Task: estimate the SevenNet-l3i5 (machine-learned potential) result for monoclinic Au₄Al₄TeSe₇ in Pm.
Answer: conventional cell volume (16 atoms) 446.9 Å³